{"formula": "Ti5Cu3Ru", "sg": "I-4m2", "xc": "DFT (PBEsol)", "volume of the conventional unit cell (18 atoms) [Å³]": 293.2}
{"formula": "In5Ru2Y4", "sg": "P2/m", "xc": "r2SCAN meta-GGA", "volume of the conventional unit cell [Å³]": 265.5, "number of formula units Z": 1}
{"formula": "Zr6O", "sg": "P-31m", "xc": "r2SCAN meta-GGA", "volume of the conventional unit cell (Z = 1) [Å³]": 143.2, "volume per atom [Å³]": 20.46}
{"formula": "BiCaBaBr", "sg": "R-3m", "xc": "r2SCAN+rVV10", "volume of the conventional unit cell (hexagonal axes) [Å³]": 937.8, "number of formula units Z": 6, "volume per atom [Å³]": 39.08}
{"formula": "NbTaScLuO8", "sg": "P2", "xc": "DFT (PBE)", "volume of the conventional unit cell [Å³]": 147.1, "number of formula units Z": 1}
{"formula": "RbK2TlCl4", "sg": "P2/m", "xc": "DFT (PBEsol)", "volume of the conventional unit cell (Z = 1) [Å³]": 254.7}
{"formula": "V3S4", "sg": "C2/m", "xc": "DFT (PBEsol)", "volume of the conventional unit cell (Z = 2) [Å³]": 206.8}
{"formula": "Al15Ga32TlO72", "sg": "P3", "xc": "r2SCAN meta-GGA", "volume of the conventional unit cell (Z = 1) [Å³]": 1124}
{"formula": "Ga2Co2Mn4C", "sg": "I4/mmm", "xc": "r2SCAN meta-GGA", "volume of the conventional unit cell [Å³]": 216.2, "number of formula units Z": 2}
{"formula": "Zn2EuAs2", "sg": "P-3m1", "xc": "MACE-MPA-0 (machine-learned potential)", "volume of the conventional unit cell (Z = 1) [Å³]": 110.4}
{"formula": "titanium orthosilicate", "sg": "P2", "xc": "DFT (PBEsol)", "volume of the conventional unit cell (Z = 3) [Å³]": 286.9, "volume per atom [Å³]": 15.94}
{"formula": "silver", "xc": "DFT (PBE)", "volume of the conventional unit cell [Å³]": 71.29, "number of atoms in the cell": 4, "volume per atom [Å³]": 17.82}